Computed values

We ran r2SCAN on Nb3Mn8Ga (P3m1) and found that its unit cell volume (12 atoms) is 171.7 Å³ and its volume per atom is 14.31 Å³.

We ran r2SCAN on Ag1 Au1 Mg1 Sr1 (R3m) and found that its unit cell volume (hexagonal axes) is 304.9 Å³, its number of formula units Z is 3 and its volume per atom is 25.41 Å³.

We ran PBE on Al1 H4 Na1 (Cmcm) and found that its unit cell volume (24 atoms) is 355.0 Å³.

When AuGaO2 (P4mm) is calculated with r2SCAN+rVV10, the unit cell volume (Z = 1) is 55.38 Å³.

We ran r2SCAN on Cs1 Mn1 P1 (P4/nmm) and found that its unit cell volume is 165.6 Å³ and its number of atoms in the cell is 6.

We ran PBEsol on Cr1 N2 Ti1 (P-3m1) and found that its unit cell volume is 106.6 Å³, its number of atoms in the cell is 12 and its volume per atom is 8.885 Å³.

When K2 O9 W3 (P-3m1) is calculated with PBEsol, the unit cell volume (14 atoms) is 175.9 Å³.

When β-brass (CuZn) (Pm-3m) is calculated with vdW-DF, the unit cell volume (Z = 1) is 27.54 Å³.

We ran rVV10 on gamma-CuTi-type ZrAg and found that its unit cell volume (4 atoms) is 82.15 Å³.

We ran r2SCAN+U on Ba3 Ni1 O4 (R-3) and found that its unit cell volume (hexagonal axes) is 889.4 Å³ and its number of formula units Z is 6.

We ran EAM (force field) on Al2 Ni1 (Pnma) and found that its unit cell volume (12 atoms) is 155.7 Å³.

We ran MACE-MPA-0 (machine-learned potential) on Al1 Cr1 V1 (I4mm) and found that its unit cell volume (6 atoms) is 80.77 Å³.

When ordered FeAsSb0.5P0.5 (C2/m) is calculated with PET-OMat-S (machine-learned potential), the unit cell volume (24 atoms) is 380.2 Å³.

When Al2 Te3 (C2/c) is calculated with r2SCAN, the unit cell volume (Z = 4) is 557.4 Å³.

When Co1 Ir1 Si1 (P4/nmm) is calculated with SevenNet-l3i5 (machine-learned potential), the unit cell volume is 74.22 Å³ and the number of atoms in the cell is 6.

When Al3GaSbAs3 (R3m) is calculated with PBEsol, the unit cell volume (hexagonal axes) is 584.8 Å³ and the number of formula units Z is 3.

When Br4 Ca1 H4 Sr3 (P4mm) is calculated with r2SCAN+rVV10, the unit cell volume is 247.8 Å³ and the number of formula units Z is 1.

When K1 Se4 Tb1 (P4/nbm) is calculated with PBE, the unit cell volume (Z = 2) is 331.9 Å³.

When Be2 Se4 Te1 Zn3 (R3m) is calculated with PBEsol+U, the unit cell volume (hexagonal axes, Z = 3) is 623.7 Å³.

When rhombohedral Bi (R-3m) is calculated with PET-MAD-S 1.6 (machine-learned potential), the unit cell volume (hexagonal axes, 6 atoms) is 220.6 Å³.

When chalcopyrite AgAlS2 is calculated with PBE+D3(BJ), the unit cell volume (16 atoms) is 338.7 Å³ and the volume per atom is 21.17 Å³.

We ran r2SCAN on O8 Pb3 Sr2 (C2/m) and found that its unit cell volume is 426.7 Å³, its number of formula units Z is 2 and its volume per atom is 16.41 Å³.

We ran HSE06+D3(BJ) on In1 S1 (R3m) and found that its unit cell volume (hexagonal axes, 12 atoms) is 302.7 Å³.

We ran r2SCAN on α-YAl3 and found that its unit cell volume is 157.0 Å³ and its number of atoms in the cell is 8.